{"formula": "K2TeSe3", "sg": "P21/c, monoclinic", "xc": "r2SCAN+rVV10", "calculated smallest valence-to-conduction band separation at the same k-point [eV]": 2.08, "calculated SOC-corrected band gap [eV]": 1.92}
{"formula": "InCeSrCl6", "sg": "P-31c, trigonal", "xc": "HSE06", "calculated smallest valence-to-conduction band separation at the same k-point [eV]": 4.50}
{"formula": "ZnSr3Sb3", "sg": "P-1, triclinic", "case": "treated as non-magnetic", "xc": "r2SCAN", "calculated smallest valence-to-conduction band separation at the same k-point [eV]": 0.43}
{"formula": "CdSe", "sg": "Pm-3n", "xc": "HSE06", "calculated smallest valence-to-conduction band separation at the same k-point [eV]": 1.66, "calculated SOC-corrected band gap [eV]": 1.58, "measured": "CdSe (P63mc): band gap = 1.7 eV (bulk); CdSe (wurtzite, P63mc): band gap = 1.75 eV (298 K)"}
{"formula": "Cs4CeO4", "sg": "C2/m", "xc": "HSE06", "calculated smallest valence-to-conduction band separation at the same k-point [eV]": 3.75, "calculated SOC-corrected band gap [eV]": 3.40}
{"formula": "Cs2NaBiCl6", "sg": "Fm-3m", "xc": "r2SCAN", "calculated smallest valence-to-conduction band separation at the same k-point [eV]": 4.36}
{"formula": "beta-As2Te3", "xc": "HSE06", "calculated smallest valence-to-conduction band separation at the same k-point [eV]": 0.56, "measured": "As2Te3 (monoclinic, C2/m): band gap = 1.0 eV (0 K)"}
{"formula": "CsAlVF6", "sg": "Imma", "xc": "HSE06", "calculated smallest valence-to-conduction band separation at the same k-point [eV]": 3.54}
{"formula": "Be3PoTe2", "sg": "P3m1", "xc": "HSE06", "calculated smallest valence-to-conduction band separation at the same k-point [eV]": 3.33}
{"formula": "PdCsF3", "sg": "Pm-3m, cubic", "xc": "HSE06", "calculated smallest valence-to-conduction band separation at the same k-point [eV]": 4.00}
{"formula": "InSbF6", "sg": "R-3", "xc": "HSE06", "calculated smallest valence-to-conduction band separation at the same k-point [eV]": 4.92, "calculated SOC-corrected band gap [eV]": 4.52}
{"formula": "Mo2AcRbO7", "sg": "P4/mmm, tetragonal", "xc": "r2SCAN+U", "calculated smallest valence-to-conduction band separation at the same k-point [eV]": 1.65, "calculated SOC-corrected band gap [eV]": 1.46}
{"formula": "Zn2TeS", "sg": "Cm, monoclinic", "xc": "HSE06", "calculated smallest valence-to-conduction band separation at the same k-point [eV]": 2.10}
{"formula": "LaLiSe2", "sg": "P21/c, monoclinic", "xc": "HSE06", "calculated smallest valence-to-conduction band separation at the same k-point [eV]": 2.54, "calculated SOC-corrected band gap [eV]": 2.16}
{"formula": "NpScNdO6", "sg": "P-31c, trigonal", "xc": "HSE06", "remark": "4f levels left out", "calculated smallest valence-to-conduction band separation at the same k-point [eV]": 3.95}
{"formula": "HfAg3Y3Se8", "sg": "R-3m, rhombohedral", "xc": "HSE06", "calculated smallest valence-to-conduction band separation at the same k-point [eV]": 2.09, "calculated SOC-corrected band gap [eV]": 1.92, "calculated smallest direct gap including spin–orbit coupling (SOC) [eV]": 1.96}
{"formula": "Rb3Sr2BiO6", "sg": "C2/m", "xc": "HSE06", "calculated smallest valence-to-conduction band separation at the same k-point [eV]": 3.01, "calculated SOC-corrected band gap [eV]": 3.04, "calculated smallest direct gap including spin–orbit coupling (SOC) [eV]": 3.04}
{"formula": "BaFe4InO7", "sg": "P21", "xc": "HSE06", "calculated smallest valence-to-conduction band separation at the same k-point [eV]": 1.60}
{"formula": "LaTiTaO6", "sg": "Pna21", "xc": "HSE06", "calculated smallest valence-to-conduction band separation at the same k-point [eV]": 4.59}
{"formula": "LiSbB2O6", "sg": "P21/c, monoclinic", "xc": "HSE06", "calculated smallest valence-to-conduction band separation at the same k-point [eV]": 5.55, "calculated SOC-corrected band gap [eV]": 5.49, "calculated smallest direct gap including spin–orbit coupling (SOC) [eV]": 5.56}
{"formula": "Li8N2Te", "sg": "I41md, tetragonal", "xc": "HSE06", "calculated smallest valence-to-conduction band separation at the same k-point [eV]": 3.49, "calculated SOC-corrected band gap [eV]": 3.32, "calculated smallest direct gap including spin–orbit coupling (SOC) [eV]": 3.42}
{"formula": "Li3AgN4O12", "sg": "R32, rhombohedral", "xc": "HSE06", "calculated smallest valence-to-conduction band separation at the same k-point [eV]": 4.13, "calculated SOC-corrected band gap [eV]": 4.02}
{"formula": "RbErS2", "sg": "R-3m", "xc": "GW (G0W0 from r2SCAN)", "remark": "4f levels left out", "calculated smallest valence-to-conduction band separation at the same k-point [eV]": 4.86, "Z factor at the valence band edge": 0.78, "QP renormalization factor Z_CBM": 0.82}
{"formula": "VBaTeO6", "sg": "P-31c, trigonal", "xc": "HSE06", "calculated smallest valence-to-conduction band separation at the same k-point [eV]": 3.20, "calculated SOC-corrected band gap [eV]": 3.17}